Calculated properties

- As4 Cu1 Mg1 Si2 (I4̄): r²SCAN energy above hull 67 meV/atom, cohesive energy 3.49 eV/atom, states at Fermi level 0.65 per eV per atom, unenhanced Sommerfeld coefficient 12.24 mJ/(mol K²), density 4.21 g/cm³
- Sc3Cu4Sn4 (Immm): r²SCAN energy above hull 68 meV/atom, cohesive energy 4.13 eV/atom, states at Fermi level 0.21 per eV per atom, unenhanced Sommerfeld coefficient 5.4 mJ/(mol K²), density 6.92 g/cm³, formation energy with spin-orbit coupling -0.429 eV/atom
- S8 Ti3 V1 (R3̄m): r2SCAN+rVV10 energy above hull 36 meV/atom, cohesive energy 5.06 eV/atom, states at Fermi level 0.29 per eV per atom, unenhanced Sommerfeld coefficient 8.3 mJ/(mol K²), density 3.21 g/cm³
- Ag1 F6 Te1 (P3̄1c): r²SCAN energy above hull 102 meV/atom, cohesive energy 3.16 eV/atom, states at Fermi level 0.24 per eV per atom, unenhanced Sommerfeld coefficient 4.56 mJ/(mol K²), density 4.02 g/cm³, formation energy with spin-orbit coupling -1.847 eV/atom